Simulation summary

Compound & Space group & Functional & dν/dP of the highest-wavenumber mode [cm-1/GPa] & γi of the highest-frequency mode & Minimum mode Grüneisen parameter for frequencies at or above 50 cm-1 & K [GPa] \\
\hline
CoBa₃O₅ & #140 & r2SCAN+U & 5.1 & 0.55 & 0.16 & 77 \\